| crystal | space group | method | remark | result |
|---|---|---|---|---|
| Pr3SmPd2Sn2O14 | C2/m | r2SCAN | 4f moments left out | magnetic moment 0.00 μB/formula unit |
| FeGaZn | Pmmm | PBEsol+SOC | another spin order may be lower | magnetic moment 0.99 μB per formula unit |